SnSi9 in Cm, #8; GFN1-xTB (tight binding); cell volume V 454.7 Å³; number of formula units Z 2
Sn2Bi2Te2S3 in Cm, #8; N12; cell volume (Z = 2) 557.6 Å³
Mg16TiAl12 in I-43m, #217; r2SCAN; volume of the conventional unit cell 1123 Å³; number of atoms in the cell 58; volume per atom 19.37 Å³
Rh4Cu3Ag2 in Imm2, #44; PBEsol; cell volume (Z = 2) 244.1 Å³
germanium diphosphide (GeP2) in Pa-3, #205; r2SCAN; cell volume V 212.0 Å³; number of formula units Z 4; volume per atom 17.67 Å³
CaPt5 in P6/mmm, #191; PBEsol; unit-cell volume (6 atoms) 106.9 Å³
In3GaSe4 in P3m1; PBE+D3(BJ); conventional cell volume 224.1 Å³; number of formula units Z 1
tungsten mononitride (WN) in P-62m, #189; SOGGA; unit cell volume 64.17 Å³; number of atoms in the cell 6
Mg4GaSn in P4/mmm; PBEsol; cell volume V 143.2 Å³; number of formula units Z 1
ZrTiS6 in Pm, #6; SevenNet-0+D3(BJ) (machine-learned potential); unit-cell volume 151.1 Å³; number of formula units Z 1
Na2TiNiH6 in P4/mmm; r2SCAN+rVV10; volume of the unit cell (10 atoms) 92.00 Å³
SnGaSiN3 in Cc, #9; r2SCAN; unit-cell volume 306.7 Å³; number of atoms in the cell 24
Ga2TeSe in R3m, #160; r2SCAN; unit cell volume (hexagonal axes) 343.8 Å³; number of formula units Z 3
Ag2TiWO6 in R3, #146; LDA+U (remark: doubtful); cell volume V (hexagonal axes, Z = 3) 332.3 Å³
CaCeFeN3 in P21/m, #11; r2SCAN; volume of the unit cell 185.5 Å³; number of formula units Z 2; volume per atom 15.46 Å³
Hf3NbC4 in Cmmm; LDA; unit cell volume (16 atoms) 186.8 Å³
MnIn in P4/mmm; r2SCAN; cell volume V 36.54 Å³; number of atoms in the cell 2; volume per atom 18.27 Å³
Sr2Pd3O5 in Cmmm; BEEF-vdW; unit cell volume 300.7 Å³; number of atoms in the cell 20
low quartz (silicon dioxide); PET-OMat-S (machine-learned potential); cell volume V 119.6 Å³; number of formula units Z 3
Pb2GaCl7 in P31m, #157; r2SCAN+rVV10; volume of the unit cell 298.5 Å³; number of atoms in the cell 10; volume per atom 29.85 Å³
GaAl3As2PSb in Pm; PET-OMAD-S (machine-learned potential); unit-cell volume (8 atoms) 189.6 Å³
DyNi2P2 in I4/mmm, #139; r2SCAN; unit cell volume 138.4 Å³; number of atoms in the cell 10; volume per atom 13.84 Å³
SnO2 in P213; PBEsol; cell volume V (Z = 8) 514.2 Å³
Ce2BiO2 in I4/mmm, #139; PET-OMat-S (machine-learned potential); unit-cell volume 213.3 Å³; number of atoms in the cell 10; volume per atom 21.33 Å³